{"formula": "Ti₆NbIr₅", "sg": "No. 65", "xc": "DFT-r2SCAN", "C_abs/V of a small sphere in water (400–700 nm) [μm²/μm³]": 11, "C_abs/V of a small sphere in water (700–1350 nm) [μm²/μm³]": 3.3}
{"formula": "Sc₂MgFe", "sg": "No. 123", "xc": "DFT-r2SCAN", "C_abs/V of a small sphere in water (400–700 nm) [μm²/μm³]": 20, "C_abs/V of a small sphere in water (700–1350 nm) [μm²/μm³]": 6.8}
{"formula": "AuAl₇", "sg": "No. 225", "xc": "DFT-r2SCAN", "C_abs/V of a small sphere in water (400–700 nm) [μm²/μm³]": 5.2, "C_abs/V of a small sphere in water (700–1350 nm) [μm²/μm³]": 1.4}
{"formula": "HfTi₃Mn₄", "sg": "No. 123", "xc": "DFT-r2SCAN", "C_abs/V of a small sphere in water (400–700 nm) [μm²/μm³]": 15, "C_abs/V of a small sphere in water (700–1350 nm) [μm²/μm³]": 9.5}
{"formula": "Pd₂Ag₃Au₂", "sg": "No. 12", "xc": "DFT-r2SCAN", "C_abs/V of a small sphere in water (400–700 nm) [μm²/μm³]": 23, "C_abs/V of a small sphere in water (700–1350 nm) [μm²/μm³]": 5.5}
{"formula": "MnCoNiGe", "sg": "No. 216", "xc": "DFT-r2SCAN", "C_abs/V of a small sphere in water (400–700 nm) [μm²/μm³]": 12, "C_abs/V of a small sphere in water (700–1350 nm) [μm²/μm³]": 10}
{"formula": "Y₃Se₂S", "sg": "No. 164", "xc": "DFT-r2SCAN", "C_abs/V of a small sphere in water (400–700 nm) [μm²/μm³]": 57, "C_abs/V of a small sphere in water (700–1350 nm) [μm²/μm³]": 4.1}
{"formula": "LaPtAl₅", "sg": "No. 123", "xc": "DFT-r2SCAN", "C_abs/V of a small sphere in water (400–700 nm) [μm²/μm³]": 14, "C_abs/V of a small sphere in water (700–1350 nm) [μm²/μm³]": 6.1}
{"formula": "Zr2Pt2Zn15", "sg": "R-3m", "xc": "DFT-r2SCAN", "C_abs/V of a small sphere in water (400–700 nm) [μm²/μm³]": 15, "C_abs/V of a small sphere in water (700–1350 nm) [μm²/μm³]": 4.9}
{"formula": "Ni₂CuZn₈", "sg": "No. 12", "xc": "DFT-r2SCAN", "C_abs/V of a small sphere in water (400–700 nm) [μm²/μm³]": 14, "C_abs/V of a small sphere in water (700–1350 nm) [μm²/μm³]": 4.4}
{"formula": "NiAuSb₂", "sg": "No. 164", "xc": "DFT-r2SCAN", "C_abs/V of a small sphere in water (400–700 nm) [μm²/μm³]": 13, "C_abs/V of a small sphere in water (700–1350 nm) [μm²/μm³]": 3.4}
{"formula": "Co₂RhIr", "sg": "No. 119", "xc": "DFT-r2SCAN", "C_abs/V of a small sphere in water (400–700 nm) [μm²/μm³]": 7.9, "C_abs/V of a small sphere in water (700–1350 nm) [μm²/μm³]": 2.9}
{"formula": "Mn₂AlSi", "sg": "No. 47", "xc": "DFT-r2SCAN", "C_abs/V of a small sphere in water (400–700 nm) [μm²/μm³]": 13, "C_abs/V of a small sphere in water (700–1350 nm) [μm²/μm³]": 4.8}
{"formula": "LaY2ScBi4", "sg": "P2/m", "xc": "r²SCAN+rVV10", "C_abs/V of a small sphere in water (400–700 nm) [μm²/μm³]": 12, "C_abs/V of a small sphere in water (700–1350 nm) [μm²/μm³]": 4.3}
{"formula": "Ti₂Ge", "sg": "No. 194", "xc": "DFT-r2SCAN", "C_abs/V of a small sphere in water (400–700 nm) [μm²/μm³]": 14, "C_abs/V of a small sphere in water (700–1350 nm) [μm²/μm³]": 4.6}
{"formula": "Nb₂RuPd", "sg": "No. 123", "xc": "DFT-r2SCAN", "C_abs/V of a small sphere in water (400–700 nm) [μm²/μm³]": 11, "C_abs/V of a small sphere in water (700–1350 nm) [μm²/μm³]": 3.2}